DFT results

| Crystal | Space group | Case | Method | Seebeck coefficient with 10²⁰ electrons per cm³ at 300 K from the bands alone [μV/K] | Conductivity mass with 10²⁰ electrons per cm³ at 300 K [mₑ] | Complexity factor with 10²⁰ electrons per cm³ at 300 K | Peak power factor with electrons at 300 K for 10 fs [μW/(cm K²)] | Peak power factor with electrons at 300 K for 10 fs along the best axis [μW/(cm K²)] | Ratio of the best axis's peak power factor with electrons at 300 K to the worst axis's at that doping |
|---|---|---|---|---|---|---|---|---|---|
| Y2SiCl2 | P-3m1 | temperature: 300, bands: hse06, doping: 20 | Boltzmann transport at a constant relaxation time (r²SCAN's bands fitted to HSE06's, with spin-orbit coupling) | -126 | 0.31 | 6.1 | 14.5 | 20.3 | 6.9 |